{"compound": "amorphous Si95Zr5 oxynitride with 59% N", "method": "r2SCAN+rVV10", "remark": "a learned potential made the glass", "high-frequency relative permittivity (ε∞)": 3.40, "static dielectric constant (electronic + ionic)": 7.22}